Y2H2TeSe3 (Pm) / HSE06+D3 / unit cell volume 208.4 Å³ / number of atoms in the cell 8
BiSbF8 (#11) / r²SCAN+rVV10 / unit cell volume (20 atoms) 286.0 Å³